Computed values

HSE06 predicts that SrNiTeO6 (P312) has a unit cell volume of 118.0 Å³, a number of formula units Z of 1 and a volume per atom of 13.11 Å³.

r²SCAN gives Zr6CI12 (R-3, no. 148) a unit cell volume (hexagonal axes) of 1965 Å³, a number of atoms in the cell of 57 and a volume per atom of 34.48 Å³.

r²SCAN gives LaIn3 (Pm-3m, no. 221) a unit cell volume of 108.7 Å³ and a number of formula units Z of 1.

MACE-MPA-0 (machine-learned potential) gives TaVCN (R3m, no. 160) a unit cell volume (hexagonal axes, 12 atoms) of 120.7 Å³.

SevenNet-l3i5 (machine-learned potential) gives InMgTiCl6 (P312, no. 149) a unit cell volume (9 atoms) of 251.6 Å³.

PBEsol predicts that InAl3P4 (P-4m2, no. 115) has a unit cell volume of 172.7 Å³ and a number of atoms in the cell of 8.

r²SCAN+rVV10 gives LiBaIr (P4/nmm, no. 129) a unit cell volume of 132.8 Å³, a number of atoms in the cell of 6 and a volume per atom of 22.13 Å³.

HSE06 predicts that Cd6SeSTe4 (C2) has a unit cell volume of 692.7 Å³ and a number of formula units Z of 2.

PBEsol predicts that Sr2Cu3Al6 (P-62m, no. 189) has a unit cell volume (11 atoms) of 214.4 Å³ and a volume per atom of 19.49 Å³.

r²SCAN predicts that BaCo2Ge2 (I4/mmm) has a unit cell volume of 201.8 Å³ and a number of atoms in the cell of 10.

PBEsol0+SOC gives Zn7Se2Te5 (R3m, no. 160) a unit cell volume (hexagonal axes, 42 atoms) of 1103 Å³.

PBE predicts that GdPt9 (Cmmm, no. 65) has a unit cell volume (Z = 2) of 330.8 Å³.

MACE-MPA-0+D3(BJ) (machine-learned potential) predicts that NiO2 (R-3m) has a unit cell volume (hexagonal axes, 9 atoms) of 92.73 Å³ and a volume per atom of 10.30 Å³.

vdW-DF-C09 gives rhombohedral Sb2Se3 (R-3m, no. 166) a unit cell volume (hexagonal axes, 15 atoms) of 404.8 Å³.

PET-OMAD-S (machine-learned potential) predicts that PNO (P32) has a unit cell volume (Z = 3) of 101.8 Å³.

PET-OMAD-S (machine-learned potential) gives Sc2TiB6 (P6/mmm, no. 191) a unit cell volume of 83.74 Å³ and a number of formula units Z of 1.

rev-vdW-DF2 predicts that SnSSe (P3m1, no. 156) has a unit cell volume of 147.8 Å³ and a number of formula units Z of 2.

r²SCAN predicts that MgRhTe (F-43m, no. 216) has a unit cell volume (12 atoms) of 240.0 Å³.

PBE predicts that MgZnF4 (I41/a, no. 88) has a unit cell volume of 278.4 Å³, a number of formula units Z of 4 and a volume per atom of 11.60 Å³.

PET-MAD-S 1.6 (machine-learned potential) gives Mg4SiGe (R-3m, no. 166) a unit cell volume (hexagonal axes) of 383.3 Å³ and a number of formula units Z of 3.

PBEsol gives Hf2Mo2C3 (C2/m, no. 12) a unit cell volume of 174.5 Å³ and a number of atoms in the cell of 14.

PET-OMat-S (machine-learned potential) predicts that Mg2CeLa (Fm-3m, no. 225) has a unit cell volume of 477.8 Å³, a number of formula units Z of 4 and a volume per atom of 29.86 Å³.

r²SCAN gives In2Al3AsBi4 (R3m, no. 160) a unit cell volume (hexagonal axes, Z = 3) of 979.3 Å³.

r²SCAN+rVV10 predicts that NdIr6B2C (I4/mmm, no. 139) has a unit cell volume (Z = 2) of 269.0 Å³ and a volume per atom of 13.45 Å³.

SG4 gives CdGa4Sb4Te (Cm, no. 8) a unit cell volume (20 atoms) of 589.8 Å³.

r²SCAN predicts that Na2LiBi (P63/mmc, no. 194) has a unit cell volume of 216.9 Å³, a number of atoms in the cell of 8 and a volume per atom of 27.11 Å³.

r²SCAN predicts that Ti5NbC5 (C2/m, no. 12) has a unit cell volume of 247.9 Å³ and a number of formula units Z of 2.

PET-OMAD-S (machine-learned potential) predicts that orthorhombic Ti3Sn has a unit cell volume (Z = 4) of 277.5 Å³.

PET-OMat-S (machine-learned potential) gives In2ClI (C2/m, no. 12) a unit cell volume (16 atoms) of 573.1 Å³ and a volume per atom of 35.82 Å³.

PBE predicts that CuInSSe (Cc, no. 9) has a unit cell volume of 377.3 Å³, a number of formula units Z of 4 and a volume per atom of 23.58 Å³.

PBEsol gives α-LiBO2 a unit cell volume of 148.1 Å³ and a number of formula units Z of 4.

rev-vdW-DF2 predicts that Bi2AsS2 (C2/m, no. 12) has a unit cell volume (20 atoms) of 516.6 Å³.